Simulation summary

We ran HSE06 on BaCaAsCl (R3m) and found that its theoretical minimum vertical gap between the valence and conduction bands is 2.07 eV and its theoretical SOC-corrected band gap is 1.80 eV.
We ran r2SCAN on lithiowodginite (LiTa3O8) and found that its D_calc is 8.18 g/cm³, its formation energy with respect to competing phases is -10 meV atom⁻¹ and its cohesive energy is 7.05 eV per atom.
When the W17O47(100) surface (P2/m) (top layer O, then W, O, O and WO2) is calculated with r2SCAN, the E_vac − EF is 4.56 eV.
When BaSn2O3 (C2/m) is calculated with r2SCAN+rVV10, the me* along b is 0.33 m_0, the effective mass of electrons at an angle of 23° to the normal of the ab plane is 0.91 m_0 and the electron m* at 10° relative to [10−1] is 2.9 m_0.
When GdMnGe2O7 (Cmme) is calculated with r2SCAN+U, the E_form is -2.43 eV per atom.
We ran r2SCAN+rVV10 on C9H14O5 (P21) and found that its average net Bader charge per C atom is 0.50 e, its average net Bader charge per H atom is 0.09 e and its average net Bader charge per O atom is -1.15 e.
We ran r2SCAN on MnRh2Al8 (Immm) and found that its first-neighbor distance r(Mn–Al) is 2.58 Å and its first-neighbor distance r(Rh–Al) is 2.59 Å.
We ran DD-RSH-CAM on SrZn2F6 (P-31m) (+1% axial strain in the [1-100] direction) and found that its theoretical band gap is 11.68 eV.
When SrSnS3 (Cmcm) is calculated with PET-MAD-S 1.6 (machine-learned potential), the incompressibility is 63 GPa.
We ran r2SCAN on GeO (germanous oxide) (P212121) and found that its ratio of bulk to shear moduli (K/G) is 1.58, its longitudinal wave speed cL is 3.41 km/s, its shear sound velocity is 2.00 km/s, its average sound velocity is 2.21 km/s, its ΘD is 265 K and its κph,min is 0.66 W/(m·K).
We ran r2SCAN on LaIrIn2 (Cmcm) and found that its interband contribution to ε2 at 0.5 eV is 52, its interband contribution to ε2 at 0.75 eV is 25, its interband contribution to ε2 at 1 eV is 18, its interband contribution to ε2 at 1.25 eV is 16, its interband contribution to ε2 at 1.5 eV is 20 and its interband contribution to ε2 at 2 eV is 19.
When CeGaSn2Cl8 (P-1) is calculated with r2SCAN+U, the electric field gradient Vzz at Ga is 1.13 ×10²¹ V/m², the EFG asymmetry parameter η at the Ga site is 1, the absolute value of the nuclear quadrupole coupling constant of gallium is 4.66 MHz, the highest NQR transition frequency for Ga is 2.69 MHz, the electric field gradient Vzz at Sn is -13.0 ×10²¹ V/m² and the EFG asymmetry parameter η at the Sn site is 0.19.
When a NiSi2/Si(001) Schottky junction, with In segregation is calculated with r2SCAN with HSE06 band edges (remark: this method failed its lab check), the Schottky barrier height for electrons is 0.30 eV and the Schottky barrier height for holes is 0.82 eV.
When HfMo2Fe9 (R-3m) is calculated with r2SCAN, the E_form is 0.07 eV per atom.
When LaCO (C2/m) is calculated with r2SCAN, the me* is 1.80 m_0.
We ran r2SCAN+SOC on Rh2CrGe (Fm-3m) and found that its spin magnetisation is 0.86 T.
We ran r2SCAN+rVV10 on Sr6Sb3As (P21/c) and found that its mh* (7° from c) is 1.0 m_0, its b-axis hole effective mass is 2.7 m_0 and its effective mass of holes at 7° to the bc-plane normal is 3.9 m_0.
When A-site-ordered perovskite CaCu3Cr4O12 is calculated with r2SCAN+U, the E_form is -1.88 eV per atom.
Experiment gives FePd3 (Pm-3m) a = 3.852 Å (AuCu3 type, 296 K, partially ordered, 12% Pd on Fe sites, neutron powder diffraction). When L12 FePd3 is calculated with r2SCAN-L, the lattice parameter along the a axis is 3.890 Å.
When SrMnSn (P4/nmm) (300 K) is calculated with r2SCAN, the cutoff frequency for 50% of the phonon heat transport is 51 cm^-1 and the cutoff frequency for 90% of the phonon heat transport is 112 cm^-1.
When the CeRhAs(101) surface (Pnma) (top layer As, then Rh) is calculated with r2SCAN, the surface energy γ is 1.01 J/m2.
We ran HISS on the Li2UBr6(110) surface (C2/m) (11.3-Å-thick slab) and found that its maximum atom-resolved spin moment is 1.904 μ_B.
We ran r2SCAN on PdAuS2 (R-3m) and found that its interband contribution to ε2 at 3 eV is 11 and its interband contribution to ε2 at 5 eV is 5.8.
We ran optB86b-vdW on MoVS2Se2 (P3m1) (at 4 GPa) and found that its V/N is 17.5 Å³/atom.
We ran r2SCAN on Nb2Fe5SiB2 (P4/mbm) and found that its free-carrier plasma frequency is 2.21 eV, its root mean square (RMS) electron velocity on the Fermi surface is 2.53 ×10⁵ m/s, its resistivity–mean free path product (ρλ) is 28.5 ×10⁻¹⁶ Ω m², its ωp,min is 1.23 eV, its largest intraband plasma frequency is 3.41 eV and its ρλ product along the best axis is 13.7 ×10⁻¹⁶ Ω m².
We ran r2SCAN+rVV10 on K4Sr2SnP4 (Cc) and found that its me* (DOS) is 0.31 m_0, its effective conduction band density of states (300 K) is 4.2e+18 cm⁻³, its spacing of the two lowest CBs is 0.98 eV, its effective mass of holes is 1.1 m_0, its mdh* is 1.5 m_0 and its valence band effective density of states Nv at 300 K is 4.8e+19 cm⁻³.
We ran PBEsol on PtIrSi (P4/nmm) (at the lattice parameters of PtNiSi) and found that its theoretical band gap is 0.00 eV.
When Ba2CuF6 (Cmce) is calculated with r2SCAN, the m*h,∥c is 5.2 m_0 and the b-axis hole effective mass is 5.5 m_0.
We ran HISS on C23H25NO4 (P-1) (at 2 GPa) and found that its theoretical minimum direct band gap is 2.865 eV.
When Ra2PbThO6 (R-3) is calculated with r2SCAN, the splitting of the top two valence bands is 0.00 eV.
We ran r2SCAN on La12Co6Si (Im-3) and found that its average Bader volume of La is 27.9 Å^3, its average Bader volume of Co is 22.3 Å^3 and its average Bader volume of Si is 42.8 Å^3.
When Ca3Zr2TaN6 (C2/m) is calculated with r2SCAN, the ε′(633 nm) is 4.8 and the imaginary part of the dielectric constant at a wavelength of 633 nm is 0.27.